Computed values

compound; space group; method; result
LaF2Cl; R-3m; rVV10; "conventional cell volume (hexagonal axes) 455.0 Å³; number of atoms in the cell 24"
B4COCl6; R3m, rhombohedral; rev-vdW-DF2; "unit cell volume (hexagonal axes) 765.7 Å³; number of atoms in the cell 36"
Sr6RhGa2; P-62m, hexagonal; r2SCAN meta-GGA; "cell volume V (Z = 1) 307.3 Å³; volume per atom 34.15 Å³"
Pd2PtC2; C2, monoclinic; HSE06 hybrid DFT; "cell volume 246.5 Å³; number of formula units Z 4; volume per atom 12.33 Å³"
Sr2ZrTiN4; P4/nmm, tetragonal; r2SCAN meta-GGA; "cell volume 251.7 Å³; number of atoms in the cell 16"
CoNiSn2; Pmma; r2SCAN meta-GGA; "cell volume 137.0 Å³; number of atoms in the cell 8"
TaCl3 (tantalum trichloride); C2/m, monoclinic; r2SCAN+D4; "unit-cell volume 376.8 Å³; number of atoms in the cell 16"
CdHg4Te5; I-4m2, tetragonal; Stillinger-Weber (force field); "unit cell volume 675.0 Å³; number of formula units Z 2"
TiCoSn; P63/mmc, hexagonal; MACE-MPA-0 (machine-learned potential); "unit cell volume 94.35 Å³; number of formula units Z 2; volume per atom 15.73 Å³"
RbNaSe; P4/nmm, tetragonal; r2SCAN+D4; "conventional cell volume 184.5 Å³; number of atoms in the cell 6"
Bi3O4F; C2/m, monoclinic; r2SCAN+rVV10; unit-cell volume (Z = 4) 521.9 Å³
Np2MoO7; Cmcm; r2SCAN meta-GGA; "conventional cell volume (40 atoms) 620.4 Å³; volume per atom 15.51 Å³"
Mn2RhGe; P4/mmm, tetragonal; r2SCAN meta-GGA; "unit cell volume (4 atoms) 56.68 Å³; volume per atom 14.17 Å³"
MoO2; R3m; MACE-MPA-0+D3(BJ) (machine-learned potential); "cell volume (hexagonal axes) 114.6 Å³; number of formula units Z 3; volume per atom 12.74 Å³"
ScAl5N6; C2/m, monoclinic; SevenNet-0+D3(BJ) (machine-learned potential); "unit cell volume 209.8 Å³; number of atoms in the cell 24"
Sr2Ca3IrPd; P-1, triclinic; PET-MAD-S 1.6 (machine-learned potential); "unit cell volume 430.8 Å³; number of formula units Z 2; volume per atom 30.77 Å³"
CaN8; Im-3m, cubic; r2SCAN meta-GGA; "volume of the conventional unit cell 344.5 Å³; number of atoms in the cell 18"
2H-vanadium ditelluride; P63/mmc, hexagonal; r2SCAN+rVV10; "unit cell volume 157.0 Å³; number of atoms in the cell 6"
chalcopyrite CdSiAs2; I-42d; r2SCAN meta-GGA; volume of the unit cell (16 atoms) 382.6 Å³
Ca3GaN3; P63/m; r2SCAN+rVV10; unit-cell volume (14 atoms) 221.9 Å³
FeCo; Pnma; DFT (PBEsol); "cell volume 87.36 Å³; number of formula units Z 4"
VMnPt4Al2; P4mm, tetragonal; DFT (PBEsol); "unit cell volume 113.8 Å³; number of atoms in the cell 8"
Cs2VF2Br4; I4/mmm, tetragonal; DFT (PBEsol); "conventional cell volume 574.3 Å³; number of atoms in the cell 18"
MoCl3 (molybdenum trichloride); P63/mcm, hexagonal; r2SCAN+U+rVV10; volume of the unit cell (Z = 2) 203.9 Å³
ZrCoNiSi2; I-4m2, tetragonal; SevenNet-0 (machine-learned potential); unit cell volume (10 atoms) 137.3 Å³
Ga4AlP4As; R3m, rhombohedral; PET-MAD-S 1.6 (machine-learned potential); "unit cell volume (hexagonal axes) 623.6 Å³; number of formula units Z 3"
MgHg2ZnS4; P-4m2, tetragonal; r2SCAN meta-GGA; "cell volume 187.2 Å³; number of formula units Z 1; volume per atom 23.40 Å³"
MgAgInSe2S; Cm, monoclinic; DFT-LDA; cell volume V (12 atoms) 302.3 Å³
In2Hf2O7; C2/m, monoclinic; AM05; volume of the unit cell (22 atoms) 333.7 Å³
InGaPAs; Cm; MACE-MPA-0 (machine-learned potential); "volume of the unit cell 402.5 Å³; number of formula units Z 4"
zinc-blende cadmium telluride; -; DFT (PBEsol); "volume of the unit cell 273.1 Å³; number of formula units Z 4; volume per atom 34.14 Å³"
La4CoNi3O10; P-1, triclinic; DFT (PBEsol); cell volume V (18 atoms) 218.5 Å³